Calculated properties

Compound	Symmetry	experimental value	Theory	Remark	Result
K2TaTe4Tl	I-42m	-	r2SCAN+rVV10	-	average volume per atom 36.9 Å^3/atom
C2CoK2O6	C2/m	-	GGA-PBEsol	-	theoretical density 3.28 g/cm3
LiP2Sn2	R-3m	-	r2SCAN+rVV10	-	net magnetic moment μ 0.00 μB per atom
CuGeLu	P6_3mc	-	r²SCAN	-	formation enthalpy -0.71 eV atom⁻¹
Ba2PbBi2	Immm	-	GGA-PBEsol	-	average volume per atom 37.6 Å^3/atom
Cs2PdBr3Cl	Cmc21	-	r2SCAN+rVV10	-	net magnetic moment μ 0.00 μB per atom
BCLiNi	P4/nmm	-	MACE-MPA-0 (machine-learned potential)	-	minimum optical phonon frequency ω_min at the Γ point (imaginary modes negative) -117.3 cm⁻¹
AgMg5	P-62m	-	r²SCAN	-	theoretical density 3.08 g/cm3; E_coh 1.97 eV atom⁻¹; N(EF) 0.26 per eV per atom
Ba5Tl2In3Pb	P-6m2	-	anisotropic Eliashberg theory in PBEsol	-	critical temperature within the anisotropic Migdal–Eliashberg formalism 0.5 K
2H-TaS2	P63/mmc	density = 6.86 g/cm³ (hexagonal)	optB86b-vdW	-	theoretical density 7.09 g/cm3; N(EF) 0.79 per eV per atom
COTi2	R-3m	-	GGA-PBEsol	-	density of electronic states g(E) within roughly 0.2 eV on either side of the Fermi level 0.411 states/eV per atom; Fermi-surface average of vF 4.903 10⁵ m/s; Voigt–Reuss–Hill shear modulus 147.0 GPa; E_Hill 366.7 GPa; elastic stiffness constant C11 442.9 GPa; elastic stiffness constant C12 146.6 GPa
Na2Bi2Al3F17	C2/m	-	r2SCAN+rVV10	-	theoretical density 4.90 g/cm3; E_hull (compound itself excluded from the hull) 52 meV per atom; E_coh 4.72 eV atom⁻¹
Ba2O6PbZr	R32	-	r²SCAN	without LO-TO splitting	top zone-centre optical mode 759 cm⁻¹
BiBr6CuK2	Fm-3m	-	PBE0	-	calculated energy gap 2.47 eV
AlCu3Ga4O12	R3	-	r²SCAN	-	average volume per atom 9.4 Å^3/atom
AsGe3Se5Tl	P1	-	HSE06	-	calculated direct band gap 1.70 eV
KO2Y	R-3m	-	r²SCAN	-	average volume per atom 16.0 Å^3/atom
MnSiTeO6	P312	-	r2SCAN+U	-	maximum on-site magnetic moment 4.36 μ_B; magnetization 0.00 T; energy advantage of parallel spin alignment over the best alternative arrangement -3 meV per magnetic atom
Li2MgSiS4	Pmn21	-	r²SCAN	-	theoretical density 2.00 g/cm3; E_hull (compound itself excluded from the hull) -4 meV per atom; E_coh 4.01 eV atom⁻¹
TiSiO4	P-421m	-	WC	-	mh* (harmonic average over directions) 1.921 m_0
TiW2	P-3m1	-	GGA-PBEsol	-	electron-phonon resistivity at 300 K 14.5 micro-ohm cm
HfO6Sn2	P2	-	r²SCAN	-	calculated energy gap 3.28 eV
LiMg2HgF6	R-3	-	r²SCAN	-	theoretical density 4.45 g/cm3; E_hull (compound itself excluded from the hull) 52 meV per atom; E_coh 4.23 eV atom⁻¹
O6PbTh2Y2	I4/mmm	-	r²SCAN	-	lowest principal plasma energy 0.02 eV; solar-weighted absorptance of a planar surface 57 %